DFT results

* tetragonal Ba2Mg4AgIn3 [P-4m2]: DFT (r2SCAN) mean Bader charge (Ba) 1.22 e, mean Bader charge (Mg) 1.27 e, mean Bader charge (Ag) -1.24 e, mean Bader charge (In) -2.10 e
* P42/mbc SeO2(100) on P41212 SiO2(101): r²SCAN+rVV10 with HSE06 band edges valence offset (film less substrate) 1.38 eV, conduction offset (film less substrate) -1.16 eV
* orthorhombic Zr5Rh2Al4 [Pbam]: DFT (r2SCAN) unscreened plasma energy of free electrons 2.66 eV, least unscreened plasma energy over polarisations 1.37 eV, lowest plasmon 15.86 eV, sunlight absorbed by an opaque piece 41 %, daylight through a 10 nm film 19 %, width of hyperbolic range 0.00 eV
* orthorhombic K2AgBi [Cmcm]: HSE06 + SOC undoped Seebeck coefficient (600 K) -594 μV/K, undoped Seebeck coefficient (900 K) -421 μV/K
* orthorhombic Bi2I4O13 [P212121]: MS2 calculated least direct gap 3.37 eV
* LiNbO3(11-20)/monoclinic ZrO2(110) interface: r²SCAN+rVV10 with HSE06 band edges valence offset (film less substrate) -0.700 eV, conduction offset (film less substrate) -0.866 eV
* rhombohedral Ba7Ru4O15Cl2 [R-3m]: DFT (r2SCAN) permittivity at 633 nm (ε1) 4.0, permittivity at 633 nm (ε2) 0.43
* monoclinic silver zinc phosphate [P21], Mn dopant on a Zn site, site 2a at 0.06 0.69 0.67: r²SCAN with HSE06 band edges (remark: further charges may be stable) unpaired electrons (charge +1) 4, unpaired electrons (charge 0) 5